DFT results

DFT (r2SCAN) gives Sr2BeO3 (Cmce) an average Sr Bader charge of 1.55 e, an average Be Bader charge of 1.75 e and an average O Bader charge of -1.62 e.